Calculated properties

crystal & symmetry & theory & result \\
\hline
orthorhombic SnNi$_2$Sr & Pmma & DFT-r2SCAN & unit cell volume 162.2 Å³; number of formula units Z 2 \\
RuIr3Ni2 & P3m1 & DFT-PBEsol & unit cell volume 77.67 Å³; number of atoms in the cell 6 \\